compound; case; method; lowest zone-centre optic mode frequency (negative when imaginary) [cm⁻¹]
Cu3Au-type PdCu3; +1.6% biaxial strain in the (001) plane, other dimensions held; DFT-r2SCAN; 135.8